GaN in P63/mmc by PBEsol → conventional cell volume (4 atoms) 38.56 Å³
CdBe2O3 in Imm2 by r²SCAN → conventional cell volume 108.7 Å³, number of formula units Z 2
VYI5 in P-1 by r²SCAN+U+rVV10 → conventional cell volume (Z = 2) 529.9 Å³, volume per atom 37.85 Å³
Cd2BeS3 in I-4m2 by LDA → conventional cell volume 240.7 Å³, number of formula units Z 2
V4Ba2Te3O18 in C2/c by optB88-vdW → conventional cell volume 1632 Å³, number of formula units Z 4
Al2In2PAs3 in Amm2 by PBEsol → conventional cell volume 395.2 Å³, number of atoms in the cell 16
ScBN2 in P4/mmm by PBEsol → conventional cell volume 36.30 Å³, number of formula units Z 1
Co2Ra2CsF9 in R3m by r²SCAN+U → conventional cell volume (hexagonal axes) 667.0 Å³, number of formula units Z 3
Hf15BaO31 in P1 by r²SCAN → conventional cell volume (Z = 1) 565.9 Å³, volume per atom 12.04 Å³
layered LiMoO2 in R-3m by PET-MAD-S 1.6 (machine-learned potential) → conventional cell volume (hexagonal axes, Z = 3) 107.0 Å³
Cr3Ta2C2 in I4/mmm by r²SCAN → conventional cell volume 173.2 Å³, number of atoms in the cell 14
VKN2 in Fd-3m by PET-OMat-S+D3(BJ) (machine-learned potential) → conventional cell volume 560.8 Å³, number of formula units Z 8
HgAg3AsO4 in P1 by HSE06+D3 → conventional cell volume (9 atoms) 135.7 Å³, volume per atom 15.08 Å³
AgYSrSe3 in Cmcm by PET-OMAD-S (machine-learned potential) → conventional cell volume (24 atoms) 590.3 Å³, volume per atom 24.60 Å³
HgCdSSe in P3m1 by LDA → conventional cell volume 103.7 Å³, number of atoms in the cell 4
HfSrO3 in Pnma by PBEsol → conventional cell volume 269.5 Å³, number of formula units Z 4
GaIrRhCa2 in Imm2 by r²SCAN → conventional cell volume (10 atoms) 203.2 Å³, volume per atom 20.32 Å³
Co2Ge2Si in P-3m1 by LDA → conventional cell volume (5 atoms) 62.43 Å³
Sn6PdCuBa2 in Amm2 by PET-MAD-S 1.6 (machine-learned potential) → conventional cell volume 541.0 Å³, number of atoms in the cell 20, volume per atom 27.05 Å³
Sr2CuFeO3S in P4/nmm by r²SCAN → conventional cell volume 236.5 Å³, number of formula units Z 2
Mn4C in Pm-3m by SevenNet-l3i5 (machine-learned potential) → conventional cell volume 53.35 Å³, number of atoms in the cell 5
In3GaP4 in P-43m by WC → conventional cell volume 195.7 Å³, number of formula units Z 1
BaZnOS in Cmcm by PBEsol → conventional cell volume (16 atoms) 304.9 Å³
Ti10Si3B17 in P-3m1 by r²SCAN → conventional cell volume (Z = 2) 577.8 Å³, volume per atom 9.630 Å³
GeH3I in Cmc21 by rev-vdW-DF2 → conventional cell volume 398.4 Å³, number of atoms in the cell 20
Pb2CoHo6 in P-62m by r²SCAN → conventional cell volume 242.1 Å³, number of atoms in the cell 9, volume per atom 26.90 Å³
HfPbSe3 in P21/m by r²SCAN+rVV10 → conventional cell volume (Z = 2) 288.6 Å³
Zn2Ca4N2AsP in Pm by MACE-MPA-0+D3(BJ) (machine-learned potential) → conventional cell volume (Z = 1) 183.4 Å³
MnMgB in P6222 by PBE → conventional cell volume 216.0 Å³, number of formula units Z 6
WV in Pm-3m by MACE-MPA-0 (machine-learned potential) → conventional cell volume 29.40 Å³, number of formula units Z 1, volume per atom 14.70 Å³
AlIn2NAs2 in P3m1 by r²SCAN → conventional cell volume 132.0 Å³, number of formula units Z 1
AuTa in Pmmn by PET-OMAD-S (machine-learned potential) → conventional cell volume 68.73 Å³, number of formula units Z 2